Compound & Space group & Case & Functional & Result & experimental value \\
\hline
dicesium trisulfide & Cmc2$_1$, orthorhombic & at 300 K & r²SCAN+rVV10 & lattice thermal conductivity (a) 0.68 W/(m K); lattice thermal conductivity (b) 0.80 W/(m K); lattice thermal conductivity (c) 0.57 W/(m K) & - \\
double perovskite Y$_2$CoMnO$_6$ & - & at 600 K & r²SCAN+U & frequency below which heat is carried (50%) 72 cm-1; frequency below which heat is carried (90%) 235 cm-1 & - \\
MgPtO$_3$ & Cmcm, orthorhombic & - & HSE06 & computed band gap 3.3 eV & - \\
MgCoGa$_5$ & P4/mmm, tetragonal & - & r2SCAN & volume 16 Å³ per atom & - \\
TcAl$_4$ & Cm, monoclinic & - & r2SCAN & mean interband ε2 from 800 to 2500 nm 20 & - \\
VAg$_5$ & P2/m, monoclinic & - & SevenNet-0 (machine-learned potential) & bulk modulus 98 GPa & - \\
La$_3$Au$_4$In$_7$ & C2/m, monoclinic & - & r2SCAN & bulk modulus 78 GPa & - \\
P4/mmm TaRu(110) on Pc Ag2ZnSiO4(010) & - & - & r²SCAN+rVV10 & shortest distance across 1.89 Å; interface dipole -0.26 eV & - \\
CaLaFeTiO$_6$ & Pc, monoclinic & - & r²SCAN+U & volume 12 Å³ per atom & - \\
lithium metaaluminate & Pna2$_1$, orthorhombic & - & HSE06 & energy of formation -2.8 eV per atom & LiAlO2 (phase not stated): formation enthalpy = -1188.7 kJ/mol, or -3.0799 eV/atom (298 K) \\
Hf$_2$N$_2$S & P$\bar{3}$m1, trigonal & +1.5% uniaxial strain along [0001] & WC & computed band gap 0.8 eV & - \\
bis(methylammonium) hexafluorosilicate & Pnnm, orthorhombic & - & r²SCAN + SOC & valence spin splitting 0.00 meV; valence spin splitting coefficient α 0.00 eV Å; conduction spin splitting 0.00 meV; conduction spin splitting coefficient α 0.00 eV Å & - \\
Sr$_3$Pd$_2$O$_5$ & Immm, orthorhombic & - & r2SCAN & nearest neighbours (Pd–O) 2.01 Å; nearest neighbours (Sr–O) 2.47 Å & - \\
K$_3$GaBi$_2$ & Ibam, orthorhombic & - & r²SCAN+rVV10 & mean Bader basin volume (K) 27.1 Å³; mean Bader basin volume (Ga) 22.1 Å³; mean Bader basin volume (Bi) 65.3 Å³ & - \\
Y$_2$VCoSi$_2$C & Cm, monoclinic & - & r2SCAN & mean Bader basin volume (Y) 14.8 Å³; mean Bader basin volume (V) 11.3 Å³; mean Bader basin volume (Co) 14.4 Å³; mean Bader basin volume (Si) 21.4 Å³; mean Bader basin volume (C) 14.3 Å³ & - \\
GaP$_2$O$_6$F & C2/c, monoclinic & (021)-oriented surface, O-terminated, with PO$_2$F beneath, from the bulk band edges & HSE06 & surface electron affinity 3.8 eV & - \\